First-principles data

| Compound | Symmetry | System | Method | Remark | Result | experiment |
|---|---|---|---|---|---|---|
| Gd6NpO12 | R-3 | gadolinium-155 Mössbauer spectra | r²SCAN | - | isomer shift δ at the Gd site referred to a source embedded in SmPd3 0.53 mm/s; Gd Mössbauer quadrupole coupling constant e²qQ -9.46 mm/s; gadolinium electric field gradient (Vzz) -21.5 ×10²¹ V/m²; Gd quadrupolar asymmetry parameter ηQ 0.38 | - |
| F11SrZr2 | Ibam | - | r²SCAN | - | strontium 4d density of states at the Fermi energy per eV per strontium atom 0.019; zirconium 4d density of states at the Fermi energy per eV per zirconium atom 0.009; fluorine 2p density of states at the Fermi energy per eV per fluorine atom 0.92 | - |
| Ti4VCo3 | Pmmm | - | r²SCAN | - | elastic stiffness constant C11 245 GPa; elastic stiffness constant C12 83.9 GPa; elastic stiffness constant C13 85.9 GPa; elastic stiffness constant C22 257 GPa; elastic stiffness constant C23 89.7 GPa; elastic stiffness constant C33 249 GPa | - |
| Br2CaCl2Rb2 | I4/mmm | - | GGA-PBEsol | - | average volume per atom 34.3 Å3/atom | - |
| hexagonal LiPd(0001) with a face-centered cubic Pt(111) overlayer | - | - | r2SCAN+rVV10 | - | work of separation per unit area 4.10 J m-2; shortest nearest-neighbor distance across the interface 2.59 Å; work function of the film minus that of the substrate 2.10 eV | - |
| filled skutterudite CeFe4P12 | - | substitutional As impurity at the P site (As_P), in the growth that favours it most | r2SCAN with HSE06 band edges | - | defect formation energy with EF halfway between the VBM and CBM 0.20 eV | - |
| F2FeSn2Te2 | P-4m2 | - | r2SCAN shifted to the HSE06 gap | - | long-wavelength refractive index 3.22; ε∞ 10.4; RI at 589 nm 3.73; birefringence Δn at long wavelengths 0.425; birefringence (λ = 589 nm) 0.781; photon energy at which the direct absorption coefficient reaches 1 μm⁻¹ 1.41 eV | - |
| AlHfPt6 | Amm2 | - | HSE | - | average DOS within approximately ±0.4 eV of the Fermi level 0.378 states/eV per atom | - |
| Al3Ni2Sr | P6/mmm | - | GGA-PBEsol | - | frequency of the lowest Γ-point optical mode (negative values denote imaginary frequencies) 106.2 1/cm | - |
| Co2Ni3Pd3 | Pm | - | HSE | - | magnetization M 1.01 Bohr magnetons per atom | - |
| BaScTe3 | Pnma | - | r2SCAN+rVV10 | - | ⟨V_Bader⟩(Ba) 27.4 Å^3; ⟨V_Bader⟩(Sc) 11.8 Å^3; ⟨V_Bader⟩(Te) 42.1 Å^3 | - |
| ordered Hf0.5Ti0.5NiCuAl | P-4m2 | - | r²SCAN | - | σ_abs/V for a small spherical nanoparticle in water at λ = 400–700 nm 14 μm²/μm³; σ_abs/V for a small spherical nanoparticle in water at λ = 700–1350 nm 6.1 μm²/μm³ | - |
| MoPt2-type Pt2V | - | - | r²SCAN | - | vanadium 3d occupation number per atom 3.8; barycentre of the filled part of the V 3d band referenced to the Fermi energy -2.01 eV; platinum 5d occupation number per atom 8.9; barycentre of the filled part of the Pt 5d band referenced to the Fermi energy -3.80 eV | - |
| AgGaS4Si | I-4 | - | r²SCAN | - | static εr 8.2 | - |
| Ba2Nb2O7 | Cmc2_1 | - | r²SCAN | - | vibrational Helmholtz free energy at 50 K 59 meV per atom; vibrational Helmholtz free energy at 100 K 57 meV per atom; vibrational Helmholtz free energy at 200 K 45 meV per atom; vibrational Helmholtz free energy at 298 K 25 meV per atom; vibrational Helmholtz free energy at 600 K -75 meV per atom; vibrational Helmholtz free energy at 1000 K -262 meV per atom | - |
| Al2GeO9Ti2 | R-3c | - | r²SCAN | - | average volume per atom 9.3 Å3/atom | - |
| ordered ZrS1.25Se0.75 | Pm | - | rVV10 | - | frequency of the lowest Γ-point optical mode (negative values denote imaginary frequencies) 26.57 1/cm | - |
| MnCu3In4 | I4/mmm | - | GGA-PBEsol | doubtful: the cell and its end members may not have kept one structure | MnIn–CuIn mixing energy (P4/mmm endmembers as reference) -33.70 meV per atom | - |
| breithauptite (NiSb) | - | - | r²SCAN | - | Tc with μ* = 0.10 0.00 K; Tc with μ* = 0.16 0.00 K | - |
| BiSn2Sr2 | P4/mbm | - | r2SCAN+rVV10 | - | (ρλ)_max (worst transport axis) 40.7 ×10⁻¹⁶ Ω m² | - |
| TlInP2Se6 | P-1 | - | r2SCAN+rVV10 shifted to the HSE06 gap | - | theoretical blueshift of the absorption onset from the bandgap 0.27 eV; photon energy at which the direct absorption coefficient reaches 10 μm⁻¹ 2.75 eV; direct absorption coefficient at 589 nm 0.00 per μm; ideal solar cell efficiency for a 0.5 μm thick absorber with direct absorption only 12.2 % | - |
| amorphous Sb0.57Se0.43 | - | - | r2SCAN+rVV10 | a learned potential made the glass; this method failed its lab check; its conductivities tend to be low | diffuson thermal conductivity (Allen-Feldman) at room temperature 0.176 W/(m·K); thermal diffusivity D at room temperature 0.135 mm²/s | - |
| Bi2Ca2Zn | Cmc2_1 | - | r2SCAN+SOC | The undoped crystal's own electrons and holes change the coefficient by 10 μV/K or more up to 10¹⁹ per cm³ at 300 K, up to 10²⁰ at 600 K and up to 10²⁰ at 900 K, and the second set's often at heavier doping and lower temperature too. Those values, of which some even have their sign reversed, hang on the overlap, and on giving electrons and holes the same relaxation time. r2SCAN can close a real gap. HSE06 gives these bands no gap | undoped conductivity σ divided by scattering time τ at room temperature 5.7 ×10¹⁸ per Ω m s; undoped conductivity σ divided by scattering time τ at 600 K 7.2 ×10¹⁸ per Ω m s; undoped conductivity σ divided by scattering time τ at 900 K 9.4 ×10¹⁸ per Ω m s | - |
| beta-MnS | - | - | r2SCAN+rVV10 | - | incompressibility 62 GPa | MnS (Fm-3m): bulk modulus = 72 GPa |